r2SCAN meta-GGA run on Lu₇SbSe₇ [F-43m, cubic] finished: volume of the conventional unit cell = 1462 Å³, number of formula units Z = 4
DFT (PBE) run on thulium chromium antimonide (TmCr₄Sb₂) [P4₂nm, tetragonal] finished: volume of the conventional unit cell = 244.9 Å³, number of atoms in the cell = 14
DFT (PBEsol) run on BaCa2F6 [P-3m1] finished: volume of the conventional unit cell = 137.2 Å³, number of formula units Z = 1, volume per atom = 15.25 Å³
r²SCAN+rVV10 run on Pd₂SCl₂ [I4₁/amd, tetragonal] finished: volume of the conventional unit cell = 565.0 Å³, number of formula units Z = 4
PET-MAD-S 1.6 (machine-learned potential) run on cubic cadmium difluoride finished: volume of the conventional unit cell (Z = 4) = 156.0 Å³, volume per atom = 13.00 Å³
DFT (PBEsol) run on Pb2SeS [P-4m2] finished: volume of the conventional unit cell (4 atoms) = 147.3 Å³
EAM (force field) run on Ni-Pd compound NiPd₃ [Cmmm, orthorhombic] finished: volume of the conventional unit cell (Z = 2) = 112.2 Å³
DFT-LDA run on calcium silicon nitride (CaSiN₂) [I-42d, tetragonal] finished: volume of the conventional unit cell (16 atoms) = 185.7 Å³, volume per atom = 11.60 Å³
DFT (PBEsol) run on lanthanum rhodium germanide (LaRhGe) [Pnma, orthorhombic] finished: volume of the conventional unit cell (Z = 4) = 236.6 Å³
SevenNet-l3i5 (machine-learned potential) run on In₂GaNAs₂ [Imm2, orthorhombic] finished: volume of the conventional unit cell (12 atoms) = 261.3 Å³
PET-OMat-S (machine-learned potential) run on tin silicide (SnSi₂) [P-1, triclinic] finished: volume of the conventional unit cell = 149.3 Å³, number of formula units Z = 2
DFT-LDA run on columbium (Nb) [Fm-3m, cubic] finished: volume of the conventional unit cell (4 atoms) = 71.26 Å³
DFT (PBEsol) run on InBN₂ [P3m1, trigonal] finished: volume of the conventional unit cell = 41.53 Å³, number of atoms in the cell = 4, volume per atom = 10.38 Å³
vdW-DF2 run on TiRh [P4/mmm] finished: volume of the conventional unit cell = 31.90 Å³, number of formula units Z = 1
LAK run on CsYTe₃O₈ [R-3, rhombohedral] finished: volume of the conventional unit cell (hexagonal axes) = 1396 Å³, number of formula units Z = 6
r²SCAN+rVV10 run on ordered AgGa₀.₅Al₀.₅Se₂ [I-4, tetragonal] finished: volume of the conventional unit cell = 389.9 Å³, number of atoms in the cell = 16
SevenNet-0 (machine-learned potential) run on barium phosphide (Ba₂P) [R-3m, rhombohedral] (remark: doubtful: it relaxed to a cell whose proportions differ from the given one's by over 8%) finished: volume of the conventional unit cell (hexagonal axes) = 463.5 Å³, number of formula units Z = 3
BLYP run on elemental sulfur (S) [Cmmm, orthorhombic] finished: volume of the conventional unit cell (2 atoms) = 37.70 Å³
DFT (PBE) run on Ho-Pt compound HoPt₂ [Fd-3m, cubic] finished: volume of the conventional unit cell (24 atoms) = 451.4 Å³, volume per atom = 18.81 Å³
DFT (PBEsol) run on titanium orthosilicate (TiSiO₄) [C2, monoclinic] finished: volume of the conventional unit cell = 434.7 Å³, number of atoms in the cell = 24
WC run on ferrous telluride (FeTe) [Fm-3m, cubic] (remark: not the ground state) finished: volume of the conventional unit cell = 161.9 Å³, number of atoms in the cell = 8, volume per atom = 20.24 Å³
DFT (PBE) run on barium lead molybdenum oxide (Ba₂PbMoO₆) [P4/mmm, tetragonal] finished: volume of the conventional unit cell = 156.7 Å³, number of atoms in the cell = 10
r2SCAN meta-GGA run on magnesium cadmium zinc telluride (Mg₂CdZnTe₄) [I-4, tetragonal] finished: volume of the conventional unit cell = 524.4 Å³, number of formula units Z = 2
r²SCAN+rVV10 run on Sc-Hg-Sn compound ScHg₂Sn [I4/mmm, tetragonal] finished: volume of the conventional unit cell (8 atoms) = 175.4 Å³
r2SCAN meta-GGA run on TcMn2Fe [Pmmm] finished: volume of the conventional unit cell (4 atoms) = 54.04 Å³
r2SCAN meta-GGA run on MgY2Se4 [Aem2] finished: volume of the conventional unit cell = 926.7 Å³, number of formula units Z = 4
DFT (PBE) run on ordered TlCl₀.₅I₀.₅ [P4/mmm, tetragonal] finished: volume of the conventional unit cell = 162.9 Å³, number of atoms in the cell = 4
PET-OMAD-S (machine-learned potential) run on GePbCSn [R3m, rhombohedral] finished: volume of the conventional unit cell (hexagonal axes, 24 atoms) = 532.6 Å³, volume per atom = 22.19 Å³
MS-PBEl run on beryllium calcium oxide (BeCa₃O₄) [I-42m, tetragonal] finished: volume of the conventional unit cell (16 atoms) = 219.1 Å³
PET-OMat-S (machine-learned potential) run on Sr₃SSe₂ [Immm, orthorhombic] finished: volume of the conventional unit cell (12 atoms) = 361.7 Å³
PW91 run on Bi2O2S [I4/mmm] finished: volume of the conventional unit cell (Z = 2) = 185.9 Å³
r2SCAN meta-GGA run on NdPtSiF [P4/nmm, tetragonal] finished: volume of the conventional unit cell (Z = 2) = 138.9 Å³